{"compound": "La2RuIr3Si4", "space_group": "P-4m2", "method": "DFT (r2SCAN)", "average interband ε₂ between 800 and 2500 nm": 31}
{"compound": "V2AlAs3", "space_group": "P2_1", "method": "r2SCAN+rVV10", "density ρ [g/cm^3]": 5.30, "ΔE vs. competing phases [meV atom⁻¹]": 61, "E_coh [eV per atom]": 4.39, "electronic DOS g(E_F) [per eV per atom]": 0.16}
{"compound": "CuAl3O6", "space_group": "Pc", "method": "DFT (r2SCAN)", "highest magnetic moment on any atom [Bohr magnetons]": 0.96, "magnetization [T]": 0.00, "lowest energy among non-FM spin configurations, referenced to FM [meV per magnetic atom]": -30}
{"compound": "MgRu2O6", "space_group": "P4_2/mnm", "method": "DFT (r2SCAN)", "phonon free energy F_ph(50 K) [meV atom⁻¹]": 74, "phonon free energy F_ph(100 K) [meV atom⁻¹]": 74, "phonon free energy F_ph(200 K) [meV atom⁻¹]": 68, "phonon free energy F_ph(298 K) [meV atom⁻¹]": 55, "phonon free energy F_ph(600 K) [meV atom⁻¹]": -18, "phonon free energy F_ph(1000 K) [meV atom⁻¹]": -169}